Ta2O5 in Pmmn
functional: DFT-r2SCAN
unit-cell volume (14 atoms): 194.2 Å³

CrWN2 in P63/mmc, no. 194
functional: MACE-MPA-0 (machine-learned potential)
unit-cell volume (8 atoms): 74.84 Å³

Lu2IrH3I2 in P3m1, no. 156
functional: DFT-PBE
unit-cell volume (8 atoms): 173.8 Å³

ordered W0.5Mo0.5N in Pmm2, no. 25
functional: DFT-PBE
unit-cell volume (4 atoms): 41.05 Å³

CaYPt2 in Amm2, no. 38
functional: PET-OMAD-S (machine-learned potential)
unit-cell volume (Z = 2): 173.1 Å³

Ba3SnRe2O9 in P4/mmm, no. 123
functional: DFT-r2SCAN
unit-cell volume (15 atoms): 202.7 Å³

Ge13C in I-4m2, no. 119
functional: vdW-DF2
unit-cell volume: 682.3 Å³
number of formula units Z: 2

Pb4SnS5 in C2/m
functional: DFT (LDA)
unit-cell volume (Z = 2): 484.4 Å³

ScBiSe2Te in R3m, no. 160
functional: PET-OMat-S+D3(BJ) (machine-learned potential)
unit-cell volume (hexagonal axes): 406.2 Å³
number of formula units Z: 3

InGaN2 in P3m1, no. 156
functional: GFN1-xTB (tight binding)
unit-cell volume: 179.6 Å³
number of formula units Z: 3

MgSc2SiSe6 in R-3
functional: DFT-PBEsol
unit-cell volume (hexagonal axes): 662.5 Å³
number of formula units Z: 3

Ga3B3N4As2 in P3m1, no. 156
functional: rev-vdW-DF2
unit-cell volume: 150.2 Å³
number of formula units Z: 1

IrNi3B2 in C2/m, no. 12
functional: DFT-r2SCAN
unit-cell volume (Z = 4): 243.7 Å³

RbBa2NpO5 in Immm, no. 71
functional: DFT-r2SCAN
unit-cell volume: 356.2 Å³
number of formula units Z: 2

MgHfMn2 in P1
functional: DFT-r2SCAN
unit-cell volume: 1274 Å³
number of formula units Z: 18

Na5Fe2OsO8 in P-1, no. 2
functional: DFT-r2SCAN
unit-cell volume: 174.2 Å³
number of atoms in the cell: 16

Sb2SiSe5 in P21/c, no. 14
functional: r2SCAN+rVV10
unit-cell volume (Z = 8): 1793 Å³

TiPd3Zn2H in Cmmm, no. 65
functional: DFT-r2SCAN
unit-cell volume (14 atoms): 180.6 Å³

VAu3 in Pm-3m
functional: DFT-r2SCAN
unit-cell volume (4 atoms): 68.36 Å³

Ag2HfBr6 in R-3
functional: r2SCAN+D4
unit-cell volume (hexagonal axes, Z = 3): 780.6 Å³

zirconium oxide (ZrO2) in Pca21, no. 29
functional: DFT-PBEsol
unit-cell volume: 134.6 Å³
number of atoms in the cell: 12

La(CN2)Br in P21/m, no. 11
functional: DFT-r2SCAN
unit-cell volume: 170.4 Å³
number of formula units Z: 2

Na2CaPbBr6 in R3
functional: r2SCAN+rVV10
unit-cell volume (hexagonal axes, Z = 3): 942.3 Å³
volume per atom: 31.41 Å³

Mn2Co4Ga in Immm, no. 71
functional: DFT-r2SCAN
unit-cell volume: 645.7 Å³
number of atoms in the cell: 56